Simulation summary

ZnNiSb2O5 in P-1 by r2SCAN+U+rVV10 → formation enthalpy -1.33 eV per atom